First-principles data

With r2SCAN, we obtain for Hf₅PdSn₃ in P6₃/mcm an unscreened Drude ħω_p of 2.89 eV, a lowest bare plasma energy over all polarisations of 2.02 eV, a lowest plasmon energy of 15.77 eV, a solar absorptance at zero transmittance of 47 %, a luminous transmittance T_lum for a 10 nm thin film of 26 % and a width of the hyperbolic region of 0.00 eV.
Calculations on NiZnGa in Pmmm with r2SCAN yield an unscreened Drude ħω_p of 6.47 eV, a lowest bare plasma energy over all polarisations of 5.66 eV, a lowest plasmon energy of 14.39 eV, a negative of the ratio of the real to the imaginary part of the permittivity at 633 nm of 0.41, a solar absorptance at zero transmittance of 39 % and a luminous transmittance T_lum for a 10 nm thin film of 47 %.
Calculations on Sr₃Au₄Al₂ in C2/m with r2SCAN yield an unscreened Drude ħω_p of 3.32 eV, a lowest bare plasma energy over all polarisations of 2.54 eV, a lowest plasmon energy of 8.43 eV, a negative of the ratio of the real to the imaginary part of the permittivity at 633 nm of 0.45, a solar absorptance at zero transmittance of 38 % and a luminous transmittance T_lum for a 10 nm thin film of 35 %.
Calculations on In₁₂Ga₃Sn in Pmmm with r2SCAN yield an unscreened Drude ħω_p of 9.03 eV, a lowest bare plasma energy over all polarisations of 8.90 eV, a lowest plasmon energy of 11.54 eV, a negative of the ratio of the real to the imaginary part of the permittivity at 633 nm of 2.3, a solar absorptance at zero transmittance of 11 % and a luminous transmittance T_lum for a 10 nm thin film of 13 %.